tetragonal FeCr<sub>2</sub>O<sub>4</sub> (iron chromite) (space group #141) was studied in r²SCAN+U, where its bulk modulus divided by modulus of rigidity equals 2.70, its longitudinal wave velocity equals 7.58 km s⁻¹, its speed of sound (transverse waves) equals 3.78 km s⁻¹, its v<sub>m</sub> equals 4.24 km s⁻¹, its Debye temp. equals 575 K and its amorphous limit of the lattice thermal conductivity equals 1.7 W/mK. As measured, FeCr2O4 (Fd-3m) has a longitudinal speed of sound of 8.65 km/s (298 K). As measured, FeCr2O4 (spinel, Fd-3m) has a Debye temperature of 371 K (single crystal, from elastic constants, from single-crystal elastic constants, apparently counted per formula unit rather than per atom).
Within DFT (r2SCAN), tetragonal HfPt<sub>7</sub>Si<sub>2</sub> (space group #139) (remark: metallic, and in good metals electrons carry most of the heat) is found to have a bulk modulus divided by modulus of rigidity of 2.62, a longitudinal wave velocity of 4.61 km s⁻¹, a speed of sound (transverse waves) of 2.32 km s⁻¹, a v<sub>m</sub> of 2.60 km s⁻¹, a Debye temp. of 309 K and an amorphous limit of the lattice thermal conductivity of 0.82 W/mK.
orthorhombic SrLa<sub>2</sub>Te<sub>3</sub> (space group #71) was studied in r²SCAN+rVV10 (remark: metallic, and in good metals electrons carry most of the heat), where its bulk modulus divided by modulus of rigidity equals 1.95, its longitudinal wave velocity equals 3.82 km s⁻¹, its speed of sound (transverse waves) equals 2.11 km s⁻¹, its v<sub>m</sub> equals 2.35 km s⁻¹, its Debye temp. equals 215 K and its amorphous limit of the lattice thermal conductivity equals 0.42 W/mK.
Within DFT (r2SCAN), tetragonal ZrPd<sub>5</sub>Si (space group #123) (remark: metallic, and in good metals electrons carry most of the heat) is found to have a bulk modulus divided by modulus of rigidity of 2.77, a longitudinal wave velocity of 5.25 km s⁻¹, a speed of sound (transverse waves) of 2.59 km s⁻¹, a v<sub>m</sub> of 2.91 km s⁻¹, a Debye temp. of 346 K and an amorphous limit of the lattice thermal conductivity of 0.93 W/mK.
orthorhombic LaRhPd (space group #74) was studied in DFT (r2SCAN) (remark: metallic, and in good metals electrons carry most of the heat), where its bulk modulus divided by modulus of rigidity equals 3.75, its longitudinal wave velocity equals 4.20 km s⁻¹, its speed of sound (transverse waves) equals 1.86 km s⁻¹, its v<sub>m</sub> equals 2.10 km s⁻¹, its Debye temp. equals 234 K and its amorphous limit of the lattice thermal conductivity equals 0.62 W/mK.
trigonal Li<sub>3</sub>DySb<sub>2</sub> (space group #164) was studied in DFT (r2SCAN), where its bulk modulus divided by modulus of rigidity equals 1.27, its longitudinal wave velocity equals 4.17 km s⁻¹, its speed of sound (transverse waves) equals 2.58 km s⁻¹, its v<sub>m</sub> equals 2.85 km s⁻¹, its Debye temp. equals 306 K and its amorphous limit of the lattice thermal conductivity equals 0.68 W/mK.
Fe4Rh (space group I4/m) was studied in DFT (r2SCAN) (remark: metallic, and in good metals electrons carry most of the heat), where its bulk modulus divided by modulus of rigidity equals 2.49, its longitudinal wave velocity equals 5.81 km s⁻¹, its speed of sound (transverse waves) equals 2.97 km s⁻¹, its v<sub>m</sub> equals 3.33 km s⁻¹, its Debye temp. equals 428 K and its amorphous limit of the lattice thermal conductivity equals 1.2 W/mK.
Within r²SCAN+rVV10, monoclinic C<sub>13</sub>H<sub>14</sub>CdCl<sub>2</sub>N<sub>2</sub> (space group #13) is found to have a bulk modulus divided by modulus of rigidity of 2.38, a longitudinal wave velocity of 3.87 km s⁻¹, a speed of sound (transverse waves) of 2.01 km s⁻¹, a v<sub>m</sub> of 2.25 km s⁻¹, a Debye temp. of 310 K and an amorphous limit of the lattice thermal conductivity of 0.94 W/mK.
orthorhombic Mn<sub>2</sub>CoSi (space group #47) was studied in DFT (r2SCAN) (remark: metallic, and in good metals electrons carry most of the heat), where its bulk modulus divided by modulus of rigidity equals 1.33, its longitudinal wave velocity equals 6.17 km s⁻¹, its speed of sound (transverse waves) equals 3.78 km s⁻¹, its v<sub>m</sub> equals 4.17 km s⁻¹, its Debye temp. equals 545 K and its amorphous limit of the lattice thermal conductivity equals 1.5 W/mK.
Within r²SCAN+U, orthorhombic NaFeF<sub>3</sub> (sodium iron trifluoride) (space group #63) is found to have a bulk modulus divided by modulus of rigidity of 2.51, a longitudinal wave velocity of 5.20 km s⁻¹, a speed of sound (transverse waves) of 2.65 km s⁻¹, a v<sub>m</sub> of 2.97 km s⁻¹, a Debye temp. of 390 K and an amorphous limit of the lattice thermal conductivity of 1.1 W/mK.
monoclinic Cd(H<sub>2</sub>PO<sub>2</sub>)<sub>2</sub> (cadmium hypophosphite) (space group #15) was studied in r²SCAN+rVV10, where its bulk modulus divided by modulus of rigidity equals 2.77, its longitudinal wave velocity equals 3.44 km s⁻¹, its speed of sound (transverse waves) equals 1.70 km s⁻¹, its v<sub>m</sub> equals 1.91 km s⁻¹, its Debye temp. equals 250 K and its amorphous limit of the lattice thermal conductivity equals 0.74 W/mK.
Within DFT (r2SCAN), orthorhombic Mn<sub>5</sub>Co<sub>6</sub>As (space group #71) (remark: metallic, and in good metals electrons carry most of the heat) is found to have a bulk modulus divided by modulus of rigidity of 1.78, a longitudinal wave velocity of 6.52 km s⁻¹, a speed of sound (transverse waves) of 3.70 km s⁻¹, a v<sub>m</sub> of 4.11 km s⁻¹, a Debye temp. of 541 K and an amorphous limit of the lattice thermal conductivity of 1.5 W/mK.
Within DFT (r2SCAN), rhombohedral La<sub>2</sub>Rh<sub>3</sub>As (space group #166) (remark: metallic, and in good metals electrons carry most of the heat) is found to have a bulk modulus divided by modulus of rigidity of 6.38, a longitudinal wave velocity of 4.06 km s⁻¹, a speed of sound (transverse waves) of 1.46 km s⁻¹, a v<sub>m</sub> of 1.66 km s⁻¹, a Debye temp. of 186 K and an amorphous limit of the lattice thermal conductivity of 0.55 W/mK.
Within DFT (r2SCAN), tetragonal Ni<sub>6</sub>AlSb (space group #123) (remark: metallic, and in good metals electrons carry most of the heat) is found to have a bulk modulus divided by modulus of rigidity of 2.11, a longitudinal wave velocity of 6.00 km s⁻¹, a speed of sound (transverse waves) of 3.24 km s⁻¹, a v<sub>m</sub> of 3.61 km s⁻¹, a Debye temp. of 473 K and an amorphous limit of the lattice thermal conductivity of 1.3 W/mK.
orthorhombic RbNaMo<sub>3</sub>O<sub>10</sub> (space group #62) was studied in DFT (r2SCAN), where its bulk modulus divided by modulus of rigidity equals 1.95, its longitudinal wave velocity equals 3.96 km s⁻¹, its speed of sound (transverse waves) equals 2.19 km s⁻¹, its v<sub>m</sub> equals 2.44 km s⁻¹, its Debye temp. equals 295 K and its amorphous limit of the lattice thermal conductivity equals 0.76 W/mK.
Within r²SCAN+rVV10, trigonal SiBiP (space group #156) (remark: metallic, and in good metals electrons carry most of the heat) is found to have a bulk modulus divided by modulus of rigidity of 2.10, a longitudinal wave velocity of 3.40 km s⁻¹, a speed of sound (transverse waves) of 1.84 km s⁻¹, a v<sub>m</sub> of 2.05 km s⁻¹, a Debye temp. of 209 K and an amorphous limit of the lattice thermal conductivity of 0.46 W/mK.
Within DFT (r2SCAN), tetragonal Hf<sub>2</sub>PtCu<sub>3</sub> (space group #99) (remark: metallic, and in good metals electrons carry most of the heat) is found to have a bulk modulus divided by modulus of rigidity of 2.70, a longitudinal wave velocity of 4.27 km s⁻¹, a speed of sound (transverse waves) of 2.13 km s⁻¹, a v<sub>m</sub> of 2.39 km s⁻¹, a Debye temp. of 285 K and an amorphous limit of the lattice thermal conductivity of 0.76 W/mK.
triclinic C<sub>6</sub>H<sub>10</sub>CuN<sub>8</sub>O<sub>6</sub> (space group #2) was studied in r²SCAN+rVV10, where its bulk modulus divided by modulus of rigidity equals 2.83, its longitudinal wave velocity equals 4.42 km s⁻¹, its speed of sound (transverse waves) equals 2.17 km s⁻¹, its v<sub>m</sub> equals 2.43 km s⁻¹, its Debye temp. equals 349 K and its amorphous limit of the lattice thermal conductivity equals 1.1 W/mK.
Within r²SCAN+rVV10, orthorhombic AuGaTe<sub>2</sub> (space group #72) is found to have a bulk modulus divided by modulus of rigidity of 1.53, a longitudinal wave velocity of 2.52 km s⁻¹, a speed of sound (transverse waves) of 1.49 km s⁻¹, a v<sub>m</sub> of 1.65 km s⁻¹, a Debye temp. of 161 K and an amorphous limit of the lattice thermal conductivity of 0.33 W/mK.
Within DFT (r2SCAN), tetragonal LaMg<sub>2</sub>GeSi (space group #107) (remark: metallic, and in good metals electrons carry most of the heat) is found to have a bulk modulus divided by modulus of rigidity of 1.53, a longitudinal wave velocity of 5.35 km s⁻¹, a speed of sound (transverse waves) of 3.16 km s⁻¹, a v<sub>m</sub> of 3.50 km s⁻¹, a Debye temp. of 372 K and an amorphous limit of the lattice thermal conductivity of 0.83 W/mK.
Within r²SCAN+U, Ni2Pt3O8 (space group C2/m) is found to have a bulk modulus divided by modulus of rigidity of 2.46, a longitudinal wave velocity of 4.95 km s⁻¹, a speed of sound (transverse waves) of 2.54 km s⁻¹, a v<sub>m</sub> of 2.85 km s⁻¹, a Debye temp. of 378 K and an amorphous limit of the lattice thermal conductivity of 1.1 W/mK.
Within r²SCAN+rVV10, orthorhombic BaTe<sub>2</sub> (barium ditelluride) (space group #62) is found to have a bulk modulus divided by modulus of rigidity of 1.62, a longitudinal wave velocity of 3.37 km s⁻¹, a speed of sound (transverse waves) of 1.96 km s⁻¹, a v<sub>m</sub> of 2.17 km s⁻¹, a Debye temp. of 195 K and an amorphous limit of the lattice thermal conductivity of 0.37 W/mK.
Within DFT (r2SCAN), tetragonal La<sub>5</sub>Si<sub>2</sub>As (space group #140) (remark: metallic, and in good metals electrons carry most of the heat) is found to have a bulk modulus divided by modulus of rigidity of 2.02, a longitudinal wave velocity of 3.87 km s⁻¹, a speed of sound (transverse waves) of 2.11 km s⁻¹, a v<sub>m</sub> of 2.36 km s⁻¹, a Debye temp. of 230 K and an amorphous limit of the lattice thermal conductivity of 0.49 W/mK.
Within DFT (r2SCAN), tetragonal ScRu<sub>4</sub>Ge<sub>3</sub> (space group #139) (remark: metallic, and in good metals electrons carry most of the heat) is found to have a bulk modulus divided by modulus of rigidity of 2.38, a longitudinal wave velocity of 5.86 km s⁻¹, a speed of sound (transverse waves) of 3.04 km s⁻¹, a v<sub>m</sub> of 3.41 km s⁻¹, a Debye temp. of 420 K and an amorphous limit of the lattice thermal conductivity of 1.1 W/mK.
trigonal ordered Hf<sub>0.5</sub>Ti<sub>1.5</sub>CSb (space group #156) was studied in DFT (r2SCAN) (remark: metallic, and in good metals electrons carry most of the heat), where its bulk modulus divided by modulus of rigidity equals 2.75, its longitudinal wave velocity equals 5.26 km s⁻¹, its speed of sound (transverse waves) equals 2.61 km s⁻¹, its v<sub>m</sub> equals 2.92 km s⁻¹, its Debye temp. equals 349 K and its amorphous limit of the lattice thermal conductivity equals 0.94 W/mK.
Within DFT (r2SCAN), Ba4SnBi (space group I41/amd) (remark: metallic, and in good metals electrons carry most of the heat) is found to have a bulk modulus divided by modulus of rigidity of 2.20, a longitudinal wave velocity of 2.70 km s⁻¹, a speed of sound (transverse waves) of 1.44 km s⁻¹, a v<sub>m</sub> of 1.60 km s⁻¹, a Debye temp. of 130 K and an amorphous limit of the lattice thermal conductivity of 0.23 W/mK.
LiTl2InCl6 (space group Fm-3m) was studied in r²SCAN+rVV10, where its bulk modulus divided by modulus of rigidity equals 1.87, its longitudinal wave velocity equals 3.31 km s⁻¹, its speed of sound (transverse waves) equals 1.85 km s⁻¹, its v<sub>m</sub> equals 2.06 km s⁻¹, its Debye temp. equals 210 K and its amorphous limit of the lattice thermal conductivity equals 0.46 W/mK.
Within DFT (r2SCAN), half-Heusler TbNiSb is found to have a bulk modulus divided by modulus of rigidity of 1.61, a longitudinal wave velocity of 4.52 km s⁻¹, a speed of sound (transverse waves) of 2.63 km s⁻¹, a v<sub>m</sub> of 2.92 km s⁻¹, a Debye temp. of 314 K and an amorphous limit of the lattice thermal conductivity of 0.71 W/mK.
tetragonal CuAg<sub>3</sub> (space group #129) was studied in DFT (r2SCAN) (remark: metallic, and in good metals electrons carry most of the heat), where its bulk modulus divided by modulus of rigidity equals 3.69, its longitudinal wave velocity equals 3.89 km s⁻¹, its speed of sound (transverse waves) equals 1.74 km s⁻¹, its v<sub>m</sub> equals 1.96 km s⁻¹, its Debye temp. equals 232 K and its amorphous limit of the lattice thermal conductivity equals 0.65 W/mK.
Within DFT (r2SCAN), Al10 Fe2 Tb1 (space group Cmcm, no. 63) (remark: metallic, and in good metals electrons carry most of the heat) is found to have a bulk modulus divided by modulus of rigidity of 1.34, a longitudinal wave velocity of 6.75 km s⁻¹, a speed of sound (transverse waves) of 4.12 km s⁻¹, a v<sub>m</sub> of 4.55 km s⁻¹, a Debye temp. of 545 K and an amorphous limit of the lattice thermal conductivity of 1.3 W/mK.
Within DFT (r2SCAN), tetragonal HfPd<sub>6</sub>In (space group #123) (remark: metallic, and in good metals electrons carry most of the heat) is found to have a bulk modulus divided by modulus of rigidity of 2.43, a longitudinal wave velocity of 4.70 km s⁻¹, a speed of sound (transverse waves) of 2.43 km s⁻¹, a v<sub>m</sub> of 2.72 km s⁻¹, a Debye temp. of 322 K and an amorphous limit of the lattice thermal conductivity of 0.84 W/mK.
tetragonal Sr<sub>2</sub>Ca<sub>2</sub>As<sub>2</sub>O (space group #139) was studied in r²SCAN+rVV10, where its bulk modulus divided by modulus of rigidity equals 1.34, its longitudinal wave velocity equals 5.35 km s⁻¹, its speed of sound (transverse waves) equals 3.27 km s⁻¹, its v<sub>m</sub> equals 3.61 km s⁻¹, its Debye temp. equals 371 K and its amorphous limit of the lattice thermal conductivity equals 0.79 W/mK.